Calculated properties

Crystal  Space group  Method  Cell volume V (24 atoms) [Å³]
K₃PmTb₂Se₆  C2/m  r²SCAN+rVV10  698.9